DFT results

silver palladium fluoride Ag<sub>2</sub>PdF<sub>5</sub> (No. 71) / r²SCAN / distance between the nearest palladium and fluorine atoms 1.96 Å / distance between the nearest silver and fluorine atoms 2.48 Å
Ag3 S1 Te1 (No. 148) / r²SCAN / nearest-neighbour S–S distance 2.08 Å / distance between the nearest silver and sulfur atoms 2.56 Å / distance between the nearest silver and tellurium atoms 2.82 Å
lanthanum actinium protactinium oxide LaAcPa<sub>2</sub>O<sub>8</sub> (No. 119) / r²SCAN / distance between the nearest protactinium and oxygen atoms 2.32 Å / distance between the nearest lanthanum and oxygen atoms 2.49 Å / distance between the nearest actinium and oxygen atoms 2.52 Å
CaPt<sub>2</sub>GaSn intermetallic (No. 129) / r²SCAN / distance between the nearest platinum and gallium atoms 2.54 Å / distance between the nearest platinum and tin atoms 2.62 Å / distance between the nearest calcium and platinum atoms 3.29 Å
Eu<sub>2</sub>(C<sub>2</sub>O<sub>4</sub>)(HPO<sub>3</sub>)<sub>2</sub>·4H<sub>2</sub>O (No. 2) / r²SCAN / distance between the nearest hydrogen and oxygen atoms 0.97 Å / distance between the nearest carbon and oxygen atoms 1.25 Å / distance between the nearest hydrogen and phosphorus atoms 1.40 Å / distance between the nearest phosphorus and oxygen atoms 1.52 Å / distance between the nearest europium and oxygen atoms 2.34 Å
TaVPd<sub>6</sub> intermetallic (No. 123) / r²SCAN / nearest-neighbour Pd–Pd distance 2.75 Å / distance between the nearest tantalum and palladium atoms 2.75 Å / distance between the nearest vanadium and palladium atoms 2.78 Å
Fr3AlGe2O7 (C2/c) / r²SCAN / distance between the nearest germanium and oxygen atoms 1.71 Å / distance between the nearest aluminum and oxygen atoms 1.75 Å / distance between the nearest francium and oxygen atoms 3.01 Å
Ag1 Al1 P2 Se6 (No. 5) / r2SCAN+rVV10 / distance between the nearest phosphorus and selenium atoms 2.21 Å / distance between the nearest aluminum and selenium atoms 2.57 Å / distance between the nearest silver and selenium atoms 2.85 Å